Simulation summary

Crystal  Symmetry  Functional  Result
orthorhombic BaGe₃Pd  No. 42  DFT-HSE06  unit cell volume 433.1 Å³; number of formula units Z 4
rhombohedral GaSSb₃Te₅  No. 160  PBE+D3(BJ)  unit cell volume (hexagonal axes) 860.1 Å³; number of formula units Z 3; volume per atom 28.67 Å³
In4Bi  P-3m1  DFT-PBEsol  unit cell volume 133.5 Å³; number of atoms in the cell 5; volume per atom 26.70 Å³
trigonal lithium niobate  -  DFT-PBE  unit cell volume (hexagonal axes, 30 atoms) 329.1 Å³
tetragonal MoPd₄  No. 87  EAM (force field)  unit cell volume (Z = 2) 153.9 Å³
RbPaO3  Pm-3m  DFT-HSE06  unit cell volume (Z = 1) 83.30 Å³
monoclinic Cs₃PaSr₂Te₆  No. 12  r2SCAN+rVV10  unit cell volume 1015 Å³; number of formula units Z 2; volume per atom 42.30 Å³
cubic Cs₂F₆Pd  No. 225  AM05  unit cell volume (Z = 4) 709.2 Å³; volume per atom 19.70 Å³